At the r²SCAN level, Sc2ZrNbO in P4/mmm shows a resistivity times mean free path along worst axis of 16.9 ×10⁻¹⁶ Ω m².
At the r²SCAN level, ZrTi₂Ru in P4/mmm, no. 123 shows a resistivity times mean free path along worst axis of 14.9 ×10⁻¹⁶ Ω m².
According to r²SCAN, Ta₄RuRh₅ in P1̄, no. 2 has a resistivity times mean free path along worst axis of 21.5 ×10⁻¹⁶ Ω m².
At the r2SCAN+rVV10 level, Na₂InPaTe₄ in P2/m, no. 10 shows a resistivity times mean free path along worst axis of 714 ×10⁻¹⁶ Ω m².
According to r²SCAN, CaAg₉Sn₂ in R3̄m, no. 166 has a resistivity times mean free path along worst axis of 18.9 ×10⁻¹⁶ Ω m².
At the r²SCAN level, Ta₅W₄Rh in P4/mmm, no. 123 shows a resistivity times mean free path along worst axis of 17.6 ×10⁻¹⁶ Ω m².
According to r²SCAN, Zr₂FeSi in Amm2, no. 38 has a resistivity times mean free path along worst axis of 63.4 ×10⁻¹⁶ Ω m².
At the r²SCAN level, YFe₃CoB in P6/mmm, no. 191 shows a resistivity times mean free path along worst axis of 33.8 ×10⁻¹⁶ Ω m².
According to r²SCAN, Y₅Ge₂O₁₂ in C2/m, no. 12 has a resistivity times mean free path along worst axis of 102 ×10⁻¹⁶ Ω m² and a spin polarisation of current of -100 %.
At the r²SCAN level, ScCuZn11 in C2/m shows a resistivity times mean free path along worst axis of 17.0 ×10⁻¹⁶ Ω m².
At the r2SCAN+rVV10 level, K₃Po₂S in P6̄2m, no. 189 shows a resistivity times mean free path along worst axis of 495 ×10⁻¹⁶ Ω m².
According to r²SCAN, LuNi₂Al₃ in P6/mmm, no. 191 has a resistivity times mean free path along worst axis of 19.0 ×10⁻¹⁶ Ω m².
According to r²SCAN, PtInSi in P4/nmm, no. 129 has a resistivity times mean free path along worst axis of 20.7 ×10⁻¹⁶ Ω m².
According to r²SCAN, La₅Ag₂Sn in I4/mcm, no. 140 has a resistivity times mean free path along worst axis of 32.6 ×10⁻¹⁶ Ω m² and a spin polarisation of current of 10 %.
According to r²SCAN, CrAg8 in I4/mmm has a resistivity times mean free path along worst axis of 13.8 ×10⁻¹⁶ Ω m² and a spin polarisation of current of -20 %.
According to r²SCAN, CrN in Pmmn has a resistivity times mean free path along worst axis of 26.7 ×10⁻¹⁶ Ω m².
According to r²SCAN, PrCuGe₂ in Cmcm, no. 63 has a resistivity times mean free path along worst axis of 39.3 ×10⁻¹⁶ Ω m².
At the r²SCAN level, WMoSn in I4/mmm, no. 139 shows a resistivity times mean free path along worst axis of 217 ×10⁻¹⁶ Ω m².
At the r²SCAN level, CoRhSb₂ in Pmma, no. 51 shows a resistivity times mean free path along worst axis of 19.3 ×10⁻¹⁶ Ω m².
According to r²SCAN, Y2Ga2GeSi in Amm2 has a resistivity times mean free path along worst axis of 28.7 ×10⁻¹⁶ Ω m².
According to r²SCAN, Zr₂NiN in Cmcm, no. 63 has a resistivity times mean free path along worst axis of 16.5 ×10⁻¹⁶ Ω m².
At the r²SCAN level, HfZrCTe in P3̄m1, no. 164 shows a resistivity times mean free path along worst axis of 40.1 ×10⁻¹⁶ Ω m².
According to r²SCAN, LaRuGa in P4/nmm, no. 129 has a resistivity times mean free path along worst axis of 40.1 ×10⁻¹⁶ Ω m².
According to r²SCAN, La₂Ni₄CuGa₃ in P4̄m2, no. 115 has a resistivity times mean free path along worst axis of 25.1 ×10⁻¹⁶ Ω m².